Calculated properties

Crystal & Space group & Functional & Width of the photon-energy range with hyperbolic dispersion [eV] & Average interband ε₂ between 800 and 2500 nm \\
\hline
Mg$_{2}$SbN & R$\bar{3}$m, No. 166 & r2SCAN meta-GGA & 1.44 & 2.3 \\
La$_{3}$Pt$_{4}$Al$_{4}$ & Immm, No. 71 & r2SCAN meta-GGA & 0.00 & 36 \\
SrRhSb & Pnma, No. 62 & r2SCAN meta-GGA & 0.00 & 28 \\
Mg$_{8}$Zn$_{2}$In & Immm, No. 71 & r2SCAN meta-GGA & 0.00 & 57 \\
Ba$_{2}$Rh$_{2}$Sn$_{2}$N & C2/m, No. 12 & r2SCAN meta-GGA & 0.00 & 18 \\
Cu$_{5}$Zn$_{6}$ & Immm, No. 71 & r2SCAN meta-GGA & 0.00 & 34 \\
Y$_{2}$MgNi$_{2}$ & Cmmm, No. 65 & r2SCAN meta-GGA & 0.00 & 36 \\
Mg$_{3}$Rh$_{2}$PtZn$_{3}$ & P$\bar{6}$2m, No. 189 & r2SCAN meta-GGA & 0.00 & 34 \\
Zn$_{2}$In$_{2}$Sn & P2/m, No. 10 & r2SCAN meta-GGA & 0.00 & 63 \\
SrCaPt$_{2}$Ga$_{2}$ & P$\bar{3}$m1, No. 164 & r2SCAN meta-GGA & 0.58 & 18 \\
Sc$_{5}$Mg$_{4}$Hf & P4/mmm, No. 123 & r2SCAN meta-GGA & 0.00 & 35 \\
Sr$_{6}$Bi$_{3}$O$_{2}$ & I4/mmm, No. 139 & r2SCAN+rVV10 & 0.00 & 4.5 \\
BaIrO$_{3}$ (barium iridate) & C2/c, No. 15 & r2SCAN meta-GGA & 0.00 & 6.9 \\
La$_{3}$Ir$_{7}$Ge$_{2}$ & R$\bar{3}$m, No. 166 & r2SCAN meta-GGA & 0.00 & 53 \\
Ni7Ga & P-6m2 & r2SCAN meta-GGA & 0.00 & 53 \\
Zn$_{5}$GaAl$_{6}$ & P2/m, No. 10 & r2SCAN meta-GGA & 0.00 & 25 \\